Crystal  Space group  Theory  Result
Ba3Sr7In4  C2/m  DFT-r2SCAN  shortest Sr–In distance 3.43 Å; shortest Ba–In distance 3.73 Å
Y2AuZn  No. 6  DFT-r2SCAN  shortest Au–Zn distance 2.88 Å; shortest Y–Au distance 2.95 Å; shortest Y–Zn distance 3.00 Å